First-principles data

DFT-PBEsol predicts that NbAs (niobium arsenide) (I4_1md, tetragonal) has an a of 3.440 angstrom, a unit cell dimension c of 11.60 angstrom, a theoretical density of 8.124 g/cc, an average nearest-neighbour interatomic distance of 2.603 angstrom, a distance from arsenic to the closest atom in its first coordination shell of 2.603 angstrom and a maximum first-shell As–neighbour separation r_max of 2.609 angstrom. Experimentally, it has a = 3.452, c = 11.68 Å (NbAs type) and a density of 7.93 g/cm³ (tetragonal). DFT (r2SCAN) gives InGaNAs (R3m, rhombohedral) an a of 3.691 angstrom, a unit cell dimension c of 19.41 angstrom, a theoretical density of 5.948 g/cc and an average nearest-neighbour interatomic distance of 2.243 angstrom. DFT (r2SCAN) gives PtS (P42/mmc) (+3% uniaxial strain along [001]) an a of 3.448 angstrom, a unit cell dimension c of 6.295 angstrom, a theoretical density of 10.08 g/cc, an average nearest-neighbour interatomic distance of 2.334 angstrom, a distance from sulfur to the closest atom in its first coordination shell of 2.334 angstrom and a maximum first-shell S–neighbour separation r_max of 2.334 angstrom. In the lab, unstrained PtS (cooperite, P42/mmc) shows a density of 10.254 g/cm³ (X-ray). In the lab, unstrained PtS (tetragonal, P42/mmc) shows a = 3.47, c = 6.109 Å. DFT-PBEsol predicts that sphalerite-type cadmium selenide has an a of 6.082 angstrom, a theoretical density of 5.651 g/cc, an average nearest-neighbour interatomic distance of 2.634 angstrom, a distance from selenium to the closest atom in its first coordination shell of 2.634 angstrom and a maximum first-shell Se–neighbour separation r_max of 2.634 angstrom. Experiment gives it a = 6.04 Å (zincblende) and a density of 5.66 g/cm³ (zinc blende). PBE+D3(BJ) gives arsenic substituting for selenium (As_Se) (next to 3 W) in MoWSe4 (P-6m2, hexagonal) (1 out of 16) an a of 3.287 angstrom, a unit cell dimension c of 12.57 angstrom, a doped-site bond distance d_avg, averaged over the 3 nearest neighbours of 2.528 angstrom and a volume change per atom of -0.940 %. rev-vdW-DF2 gives bromine substituting for selenium (Br_Se) (next to 2 Pt and 1 Se) in PtPdSe2S2 (P-1, triclinic) (x_Br = 12.5%) an a of 5.569 angstrom, a unit-cell parameter b of 5.705 angstrom, a unit cell dimension c of 8.042 angstrom, a doped-site bond distance d_avg, averaged over the 3 nearest neighbours of 2.688 angstrom and a volume change per atom of 0.509 %. DFT-PBEsol gives a (0001)-cut slab of Zr (zirconium) (≈13-Å-thick layer) an a of 3.181 angstrom, an average nearest-neighbour interatomic distance of 3.050 angstrom and a vertical height h between the lowest and highest atoms of 10.01 angstrom. DFT-PBEsol gives rocksalt lanthanum monosulfide (Fm-3m, cubic) an a of 5.803 angstrom, a theoretical density of 5.811 g/cc, an average nearest-neighbour interatomic distance of 2.902 angstrom and a mean interatomic distance between lanthanum and its 6 nearest neighbouring atoms of 2.902 angstrom. Measurements on it find a = 5.852 Å (fcc) and a density of 5.61 g/cm³ (x-ray).